| compound | space group | functional | remark | result |
|---|---|---|---|---|
| Ba2Ni | P42/mnm | DFT-r2SCAN | - | states at the Fermi level 0.39 per eV per atom |
| Ti2RbBr6 | C2/m, No. 12 | r2SCAN+U+rVV10 | - | mean Bader charge (Rb) 0.87 e; mean Bader charge (Ti) 1.67 e; mean Bader charge (Br) -0.70 e |
| PdYLiSi | F-43m, No. 216 | DFT-PBEsol | - | calculated band gap 0.6 eV |
| SmPr2N3 | P-3m1, No. 164 | DFT-HSE06 | 4f levels left out | calculated band gap 0.6 eV |